Computed values

Task: estimate the r²SCAN, from the Fermi surface result for As<sub>3</sub>Te<sub>2</sub> (R-3m, rhombohedral).
Answer: ⟨ω<sub>p</sub>⟩ (r2SCAN) 5.27 eV